Computed values

Ag3AlIn2Te6 in C2
functional: SevenNet-0 (machine-learned potential)
volume of the conventional unit cell (Z = 2): 815.3 Å³

BeMg₃S₂Te₂ in R3m
functional: SG4
volume of the conventional unit cell (hexagonal axes): 594.5 Å³
number of formula units Z: 3

Rb2KMn2F7 in I4/mmm
functional: PBE+U
volume of the conventional unit cell: 414.2 Å³
number of atoms in the cell: 24

YAlO3 in Pnma
functional: optB88-vdW
volume of the conventional unit cell (Z = 4): 209.4 Å³
volume per atom: 10.47 Å³

TiCoNiAl in F-43m
functional: DFT (PBEsol)
volume of the conventional unit cell (Z = 4): 194.9 Å³

Ga₃BP₄ in P-4m2
functional: revTPSS
volume of the conventional unit cell: 142.9 Å³
number of formula units Z: 1
volume per atom: 17.87 Å³

Mg₃PbSe₂Te₂ in Fmm2
functional: HISS
volume of the conventional unit cell (32 atoms): 1030 Å³

Mg₂HfRh₄In in P4/mmm
functional: rVV10
volume of the conventional unit cell (Z = 1): 131.2 Å³
volume per atom: 16.40 Å³